compound; space group; theory; remark; total magnetic moment [μB per formula unit]
RaAg; No. 221; DFT-r2SCAN; -; 0.00
La3Co7Pd2; No. 166; DFT-r2SCAN; -; 1.84
BaS4O13; No. 15; DFT-r2SCAN; -; 0.00
K2NaTiF6; No. 71; r2SCAN+U; the magnetic order is undecided; 1.0